First-principles data

TaNbCN (R3m) by PET-OMAD-S (machine-learned potential) => conventional cell volume (hexagonal axes) 129.7 Å³, number of atoms in the cell 12, volume per atom 10.81 Å³
Si4H11Cl3 (P1) by r²SCAN+D4 => conventional cell volume 293.8 Å³, number of atoms in the cell 18
δ-VN by DFT-LDA => conventional cell volume (8 atoms) 66.19 Å³, volume per atom 8.273 Å³
TiSi2O6 (C2) by rigid-ion Morse (force field) => conventional cell volume 258.5 Å³, number of formula units Z 2, volume per atom 14.36 Å³
Ga3AlPSb3 (Amm2) by HSE06 hybrid DFT => conventional cell volume (16 atoms) 429.0 Å³, volume per atom 26.81 Å³
rock-salt KBr by WC => conventional cell volume 284.5 Å³, number of atoms in the cell 8
Ti2Ag3 intermetallic (C2/m) by r²SCAN+rVV10 => conventional cell volume 169.2 Å³, number of formula units Z 2, volume per atom 16.92 Å³
strontium magnesium oxide SrMg4O5 (C2/m) by MACE-MPA-0 (machine-learned potential) => conventional cell volume (Z = 2) 231.7 Å³